Simulation summary

CuAlSTe in I212121 | GGA-PBEsol | wavenumber of the lowest-lying optical phonon at the Brillouin zone centre (negative if imaginary): 53.42 cm^-1 | orientation-averaged linear thermal expansion coefficient αL(300 K): 6.848 ppm/°C | Grüneisen constant γ at 300 K: 0.846 | heat capacity Cp at 300 K: 91.36 J/(mol K) | absolute entropy at 298.15 K: 131.68 J/(mol K)
ScZr2Pd3 in P4/mmm | r²SCAN | formation energy relative to the convex hull: 71 meV per atom | cohesive energy of the solid: 5.30 eV atom⁻¹ | D(EF): 0.81 per eV per atom | band value of the electronic specific heat coefficient: 11.46 mJ/(mol K²) | density ρ: 8.26 g cm⁻³
non-crystalline Sn₁₉.₁Ga₈.₇Si₇O₆₅.₂ | r2SCAN+rVV10 (remark: a learned potential made the glass) | phonon contribution to the entropy at 300 K: 2.18 k_B per atom | zero-point energy: 76.9 meV per atom
BiZn₂O₂(PO₄) in Pnma | r²SCAN | vibrational entropy at 50 K: 19 J/(mol K) | vibrational entropy at 100 K: 62 J/(mol K) | vibrational entropy at 200 K: 144 J/(mol K) | vibrational entropy at 298 K: 211 J/(mol K) | vibrational entropy at 600 K: 355 J/(mol K) | vibrational entropy at 1000 K: 475 J/(mol K)
CaIn₃ in I4/mmm | r²SCAN | formation energy relative to the convex hull: 82 meV per atom | cohesive energy of the solid: 2.68 eV atom⁻¹ | D(EF): 0.49 per eV per atom | band value of the electronic specific heat coefficient: 4.56 mJ/(mol K²) | density ρ: 6.08 g cm⁻³
Cr₂Ni₉As in P1̄ | r²SCAN | formation energy relative to the convex hull: 85 meV per atom | cohesive energy of the solid: 4.31 eV atom⁻¹ | D(EF): 1.08 per eV per atom | band value of the electronic specific heat coefficient: 30.6 mJ/(mol K²) | density ρ: 8.82 g cm⁻³
Pd14CuIn in Amm2 | r²SCAN | formation energy relative to the convex hull: 31 meV per atom | cohesive energy of the solid: 4.10 eV atom⁻¹ | D(EF): 1.08 per eV per atom | band value of the electronic specific heat coefficient: 40.8 mJ/(mol K²) | density ρ: 11.52 g cm⁻³
Sr₄IrGa₃ in Pmm2 | r²SCAN | formation energy relative to the convex hull: 36 meV per atom | cohesive energy of the solid: 3.32 eV atom⁻¹ | D(EF): 0.60 per eV per atom | band value of the electronic specific heat coefficient: 11.36 mJ/(mol K²) | density ρ: 5.26 g cm⁻³ | heat of formation with spin-orbit effects included: -0.460 eV atom⁻¹
SrYOsO₆ in P3̄1c | r²SCAN | formation energy relative to the convex hull: 68 meV per atom | cohesive energy of the solid: 5.78 eV atom⁻¹ | D(EF): 0.43 per eV per atom | band value of the electronic specific heat coefficient: 9.09 mJ/(mol K²) | density ρ: 5.67 g cm⁻³ | heat of formation with spin-orbit effects included: -2.328 eV atom⁻¹
Ti12SnSb3 in Pmmm | r²SCAN | formation energy relative to the convex hull: 3 meV per atom | cohesive energy of the solid: 4.61 eV atom⁻¹ | D(EF): 0.86 per eV per atom | band value of the electronic specific heat coefficient: 32.5 mJ/(mol K²) | density ρ: 6.12 g cm⁻³ | heat of formation with spin-orbit effects included: -0.415 eV atom⁻¹
HgSO₄ in Pmn2₁ | r²SCAN | wavenumber of the lowest-lying optical phonon at the Brillouin zone centre (negative if imaginary): 41.58 cm^-1 | orientation-averaged linear thermal expansion coefficient αL(300 K): 13.04 ppm/°C | Grüneisen constant γ at 300 K: 1.214 | heat capacity Cp at 300 K: 103.86 J/(mol K) | absolute entropy at 298.15 K: 138.54 J/(mol K) [measured: heat capacity = 102.3 J/(mol K) (298 K), standard entropy = 140.2 J/(mol K) (298 K)]
MgFe₂Rh₄Al in P4/mmm | r²SCAN | formation energy relative to the convex hull: 0.0 meV per atom | cohesive energy of the solid: 5.15 eV atom⁻¹ | D(EF): 0.10 per eV per atom | band value of the electronic specific heat coefficient: 1.84 mJ/(mol K²) | density ρ: 8.79 g cm⁻³
La3AlCrSe7 in P1 | r2SCAN+rVV10 | CV at 50 K: 115 J/(mol K) | CV at 100 K: 211 J/(mol K) | CV at 200 K: 269 J/(mol K) | CV at 298 K: 284 J/(mol K) | CV at 600 K: 295 J/(mol K) | CV at 1000 K: 298 J/(mol K)
LaScRhSi₂ in I4̄m2 | PBEsol+DMFT | electronic specific-heat coefficient γ: 6.985 mJ/(mol K²)
Y₂PdCuAl₄ in Amm2 | r²SCAN | formation energy relative to the convex hull: 7 meV per atom | cohesive energy of the solid: 4.50 eV atom⁻¹ | D(EF): 0.26 per eV per atom | band value of the electronic specific heat coefficient: 4.80 mJ/(mol K²) | density ρ: 5.11 g cm⁻³
Sr₂(O₂)F₂ in C2/m | r²SCAN | CV at 50 K: 24.0 J/(mol K) | CV at 100 K: 70.8 J/(mol K) | CV at 200 K: 115.2 J/(mol K) | CV at 298 K: 130.2 J/(mol K) | CV at 600 K: 143.4 J/(mol K) | CV at 1000 K: 147.6 J/(mol K)